Simulation summary

Experimentally, TiC (Fm-3m) has a heat capacity of 34.3 J/(mol K) (298.15 K).
Task: estimate the r2SCAN, harmonic, at constant volume result for TiC [P6$_{3}$/mmc].
Answer: r²SCAN-calculated harmonic lattice heat capacity C$_{v}$ at 298 K 35.6 J/(mol K)

Task: estimate the r2SCAN+rVV10, harmonic, at constant volume result for Ga2GeBr8 [C2/m].
Answer: r²SCAN-calculated harmonic lattice heat capacity C$_{v}$ at 298 K 264 J/(mol K)

Measurements on Ag (Fm-3m) find a heat capacity of 25.3 J/(mol K) (bulk).
Q: What does r2SCAN, harmonic, at constant volume give for Ag [Cmcm]?
A: The r²SCAN-calculated harmonic lattice heat capacity C$_{v}$ at 298 K is 24.4 J/(mol K).

Task: estimate the r2SCAN, harmonic, at constant volume result for LuHfN$_{2}$ [P4/mmm] (element: Hf).
Answer: r²SCAN-calculated harmonic lattice heat capacity C$_{v}$ at 298 K 80.0 J/(mol K)